Calculated properties

Task: estimate the r²SCAN+D3(BJ) result for a (100)-oriented surface of tetragonal RuNbO₄ (ruthenium niobium oxide) (#113) (7.2 Å film).
Answer: work function Φ 6.26 eV

Q: What does r2SCAN give for a 2D sheet of TiSSe (+4% uniaxial strain in its plane, at right angles to a shortest lattice vector)?
A: The work function Φ is 5.54 eV.

Q: What does rev-vdW-DF2 give for a 2D sheet of 2H-VS₂ (2 layers)?
A: The work function Φ is 6.18 eV.

Q: What does r2SCAN give for the (01-12) surface of K8Na3Tl13 (R-3m) (ending in 2 Na over K)?
A: The work function Φ is 2.40 eV.